{"compound": "orthorhombic Ca-Pd-Al compound Ca3Pd4Al4", "space_group": "Immm", "method": "r2SCAN", "reflectance (450 nm) [%]": 48, "reflectance (550 nm) [%]": 60, "reflectance (633 nm) [%]": 62, "reflectance (650 nm) [%]": 63}
{"compound": "K2Zn3AcF12", "space_group": "R-3m", "method": "HSE06", "calculated band gap [eV]": 0.00}